PBEsol+DMFT gives monoclinic TiB₃ (space group No. 12) a largest lasting moment of a d shell in the paramagnet of 0.094 μB, a largest instantaneous moment of a d shell of 1.559 μB and a mass enhancement of the quasiparticles of 1.069.

PBEsol+DMFT gives monoclinic ScHf₂VC₄ (space group No. 10) a largest lasting moment of a d shell in the paramagnet of 0.054 μB, a largest instantaneous moment of a d shell of 1.700 μB and a mass enhancement of the quasiparticles of 1.051.

PBEsol+DMFT gives TiFeGe (space group P63/mmc) a largest lasting moment of a d shell in the paramagnet of 0.444 μB, a largest instantaneous moment of a d shell of 1.781 μB and a mass enhancement of the quasiparticles of 1.475.

PBEsol+DMFT predicts that orthorhombic YZrCo₂Al (space group No. 44) has a largest lasting moment of a d shell in the paramagnet of 0.158 μB, a largest instantaneous moment of a d shell of 1.435 μB and a mass enhancement of the quasiparticles of 1.221.

PBEsol+DMFT predicts that hexagonal Y₃RuAl₃Sn₂ (space group No. 189) has a largest lasting moment of a d shell in the paramagnet of 0.065 μB, a largest instantaneous moment of a d shell of 1.448 μB and a mass enhancement of the quasiparticles of 1.025.

PBEsol+DMFT gives rhombohedral Y₂Zr₂Rh₃ (space group No. 166) a largest lasting moment of a d shell in the paramagnet of 0.042 μB, a largest instantaneous moment of a d shell of 1.231 μB and a mass enhancement of the quasiparticles of 1.022.

PBEsol+DMFT gives Cs2CrClBr5 (space group I4mm) (+2.4% biaxial strain in the (001) plane, other dimensions held) a largest lasting moment of a d shell in the paramagnet of 3.126 μB and a largest instantaneous moment of a d shell of 3.363 μB.

PBEsol+DMFT predicts that tetragonal Co₅Ir (space group No. 123) has a largest lasting moment of a d shell in the paramagnet of 0.978 μB, a largest instantaneous moment of a d shell of 1.682 μB and a mass enhancement of the quasiparticles of 2.457.